Calculations on a P$_{\mathrm{S}}$ center in 6H-ZnS (Wyckoff position 2b at (1/3, 2/3, 0.29)) with HSE (remark: further charges may be stable) yield a ZPL of the conduction-band-to-defect transition (initial charge state 0) of 2.53 eV, a relaxation energy for electron capture in charge state 0 of 0.48 eV, a mean phonon energy of the q → q − 1 electron-capture transition with q = 0 of 33 meV, a lower limit of the Huang-Rhys parameter for electron capture at q = 0 of 14.3, a classical electron capture barrier ΔE$_{b}$ (initial charge 0) of 2.20 eV and a luminescence peak if a centre of charge 0 captures an electron radiatively of 2.05 eV.